compound & space group & system & theory & result \\
\hline
CHf$_{2}$Pb MAX phase & - & ε$_{biax}$ = +1.5% in the (0001) plane & PBEsol & average DOS within approximately ±0.2 eV of the Fermi level 0.380 states/eV per atom; elastic strain energy 6.900 meV atom⁻¹; average in-plane normal stress (+ tensile, − compressive) 4.194 GPa \\
Sc2SnO & R-3m & - & r2SCAN+D3(BJ)-ATM & average DOS within approximately ±0.2 eV of the Fermi level 0.454 states/eV per atom; mean Fermi speed 5.185 10⁵ m/s \\
orthorhombic Ca$_{3}$FeN$_{3}$(001) & Cmcm, no. 63 & d$_{slab}$ = 5.0 Å & r2SCAN & average DOS within approximately ±0.2 eV of the Fermi level 0.193 states/eV per atom; spin polarization P close to the Fermi level 100 %; maximum spin magnetic moment on a single atom 2.134 μ_B \\
orthorhombic Ga$_{2}$Sc & Cmcm, no. 63 & - & r2SCAN & average DOS within approximately ±0.2 eV of the Fermi level 0.511 states/eV per atom \\
monoclinic AsAuTe(010) & Cm, no. 8 & d$_{slab}$ = 10.0 Å & mBEEF & average DOS within approximately ±0.2 eV of the Fermi level 0.368 states/eV per atom \\
V4SnN2O & P-6m2 & - & HSE06 & average DOS within approximately ±0.2 eV of the Fermi level 0.546 states/eV per atom \\
cubic PdZn$_{2}$ & Fm$\bar{3}$m, no. 225 & - & r2SCAN-L & average DOS within approximately ±0.2 eV of the Fermi level 0.308 states/eV per atom; mean Fermi speed 11.04 10⁵ m/s \\
orthorhombic As$_{2}$B$_{2}$GaSb & Imm2, no. 44 & - & r2SCAN & average DOS within approximately ±0.2 eV of the Fermi level 0.066 states/eV per atom \\
tetragonal InPu$_{2}$Rh$_{2}$ & P4/mbm, no. 127 & - & PBEsol+SOC & average DOS within approximately ±0.2 eV of the Fermi level 2.364 states/eV per atom; maximum spin magnetic moment on a single atom 4.411 μ_B; maximum absolute m$_{orb}$ over all atomic sites 2.519 μ_B \\
monoclinic AgAuBr$_{5}$ & C2/m, no. 12 & ε$_{biax}$ = -1.6% in the (100) plane & EV93 & average DOS within approximately ±0.2 eV of the Fermi level 0.246 states/eV per atom \\
hexagonal B$_{6}$Hf$_{2}$Sc & P6/mmm, no. 191 & - & r2SCAN+D3(BJ)-ATM & average DOS within approximately ±0.2 eV of the Fermi level 0.152 states/eV per atom \\
BaSrAgCuO4 & Pmmm & +2.4% shear strain between [100] and [001] & LDA & average DOS within approximately ±0.2 eV of the Fermi level 0.215 states/eV per atom \\
AgCu2Al2 & P4/mbm & (100) surface, 10.7 Å film & PBEsol+D3 & average DOS within approximately ±0.2 eV of the Fermi level 0.239 states/eV per atom \\
tetragonal Al$_{4}$ScY$_{3}$(110) & P4/mmm, no. 123 & d$_{slab}$ = 7.4 Å & HSEsol & average DOS within approximately ±0.2 eV of the Fermi level 0.670 states/eV per atom \\
CoPt$_{2}$Zr & - & slab cut parallel to the (100) plane, ~8 Å thick ({110} of the parent tetragonal lattice), outermost Co replaced by Ir & LDA & average DOS within approximately ±0.2 eV of the Fermi level 0.858 states/eV per atom; spin polarization P close to the Fermi level -17.57 %; maximum spin magnetic moment on a single atom 0.913 μ_B \\
tetragonal CuPt$_{2}$W & P4/mmm, no. 123 & (100) biaxial strain, ε$_{∥}$ = +1.5%, ε$_{⊥}$ = 0 & r2SCAN+SOC & average DOS within approximately ±0.2 eV of the Fermi level 0.439 states/eV per atom; mean Fermi speed 5.442 10⁵ m/s; elastic strain energy 10.97 meV atom⁻¹; average in-plane normal stress (+ tensile, − compressive) 7.777 GPa \\
tetragonal Co$_{2}$CuW & I4/mmm, no. 139 & at the lattice parameters of WRh$_{2}$Cu & HISS & average DOS within approximately ±0.2 eV of the Fermi level 0.405 states/eV per atom; spin polarization P close to the Fermi level -38.35 %; maximum spin magnetic moment on a single atom 1.961 μ_B \\
tetragonal MoPd$_{4}$ & I4/m, no. 87 & - & LAK & average DOS within approximately ±0.2 eV of the Fermi level 0.785 states/eV per atom \\
tetragonal MoWZr$_{2}$ & P4mm, no. 99 & - & r2SCAN & average DOS within approximately ±0.2 eV of the Fermi level 0.979 states/eV per atom; mean Fermi speed 3.575 10⁵ m/s \\
monoclinic AlIn$_{2}$MgSr$_{2}$ & Cm, no. 8 & - & LDA & average DOS within approximately ±0.2 eV of the Fermi level 0.440 states/eV per atom \\
Y6Ga2N & Fm-3m & - & LDA & average DOS within approximately ±0.2 eV of the Fermi level 0.673 states/eV per atom \\
hexagonal Al$_{3}$RhSc$_{3}$Si$_{2}$(10$\bar{1}$0) & P$\bar{6}$2m, no. 189 & d$_{slab}$ = 22.8 Å & PBEsol & average DOS within approximately ±0.2 eV of the Fermi level 0.389 states/eV per atom \\
orthorhombic Al$_{3}$MoTi$_{2}$ & Cmmm, no. 65 & - & PBEsol & average DOS within approximately ±0.2 eV of the Fermi level 0.669 states/eV per atom \\
YScZn2 & P4/mmm & - & HSEsol & average DOS within approximately ±0.2 eV of the Fermi level 0.569 states/eV per atom; mean Fermi speed 4.576 10⁵ m/s \\